According to r2SCAN meta-GGA, CaMnPtGe2 (I-4m2) has a largest on-site spin moment (sphere-integrated) of 3.68 Bohr magnetons.
At the r2SCAN meta-GGA level, Fe(N2H4)(PO4) (Pccn) shows a largest on-site spin moment (sphere-integrated) of 3.92 Bohr magnetons, a splitting between spin-up and spin-down bands averaged over the top 1 eV of filled states of 0.024 eV, an average spin splitting within 1 eV above the conduction band minimum of 0.003 eV and an energy difference E_non-AM − E_AM between the most stable non-altermagnetic and altermagnetic orders of 2.4 meV per magnetic atom.